Th2AsON [P3m1] was studied in derived from the RPA on the volume (on r²SCAN's orbitals), where its mass of Th per volume by the RPA equals 7.76 g/cm³.